Reported measurements

Nb0.056Mo0.209Re0.294Ru0.344Rh0.097 (P63/mmc, hcp) by measurement -> Sommerfeld coefficient 3.32 mJ/(mol K²)
V3Si (Pm-3n, A15) by measurement -> Sommerfeld coefficient 52.8 mJ/(mol K²)
Pd by measurement -> Sommerfeld coefficient 9.42 mJ/(mol K²)
URu2Si2 (normal state, extrapolated to 0 K) by measurement -> Sommerfeld coefficient 180 mJ/(mol K²)
W0.95Re0.05 (Im-3m, A2 (bcc)) by measurement -> Sommerfeld coefficient 1.14 mJ/(mol K²)
CeFeGe3 (I4mm, BaNiSn3 type) by measurement -> Sommerfeld coefficient 150 mJ/(mol K²)
CaFe4Sb12 (Im-3, filled skutterudite, C/T extrapolated to 0 K) by measurement -> Sommerfeld coefficient 118 mJ/(mol K²)
LaAl2 by measurement -> Sommerfeld coefficient 11.01 mJ/(mol K²)